Calculated properties

r2SCAN+rVV10 gives Ba3 O1 Si1 [Imma, No. 74] a bandgap pressure coefficient α_P of -28.8 meV/GPa, a calculated hydrostatic deformation potential of the gap (dE_g/dlnV) of 1.24 eV, a calculated dE_g^dir/d ln V of 1.24 eV and an inverse volume compressibility of 43.1 GPa. PET-MAD-S 1.6 (machine-learned potential) predicts that ZrIn2Ga [I4/mmm] (at 1 GPa) has a lowest zone-centre optic mode frequency (negative when imaginary) of 88.78 1/cm. r2SCAN with HSE06 band edges gives a vacant F site in F4 Mo1 O2 Rb2 [Ama2, No. 40] (8c position, (x, y, z) = (0.07, 0.38, 0.74), growth chemical potentials minimizing the defect's E_form) a formation energy (charge +1, Fermi level at VBM) of -2.94 eV and a formation energy (charge 0, Fermi level at VBM) of 1.24 eV. r²SCAN predicts that TiMn2Rh intermetallic [Cmcm, No. 63] has a crystallographic density D_x of 7.44 g/cm³, a formation energy ΔE_cp relative to the most competing phases of 77 meV per atom, an energy of cohesion of 4.53 eV/atom and a density of states at the Fermi level of 0.72 per eV per atom. r²SCAN gives Ca2Ni15Al2 intermetallic [R-3m, No. 166] a Ca-3d N(E_F) per eV per Ca atom of 0.15, a Ni-3d N(E_F) per eV per Ni atom of 0.90 and an Al-3p N(E_F) per eV per Al atom of 0.20. r2SCAN+rVV10 predicts that C12H10O16Tb2 [P-1] (remark: 4f levels left out) has an energy above the convex hull of 86 meV per atom and a crystallographic density D_x of 3.07 g/cm³. PBEsol+DMFT gives Rh6FeIr intermetallic [P-3m1, No. 164] (m/n superlattice, m = 2, n = 2) a maximum PM-phase persistent d-shell moment of 2.708 μ_B and a maximum instantaneous local moment of a d shell of 2.922 μ_B. r²SCAN predicts that Sc3IrO (scandium iridium oxide) [Cmcm, No. 63] has an absorption cross section per particle volume (C_abs/V) for a small sphere immersed in water, 400 to 700 nm of 19 μm²/μm³ and an absorption cross section per particle volume (C_abs/V) for a small sphere immersed in water, 700 to 1350 nm of 6.3 μm²/μm³.